{"formula": "ZrSiTe4", "sg": "Cmc21", "xc": "r²SCAN+rVV10", "bulk modulus B [GPa]": 30}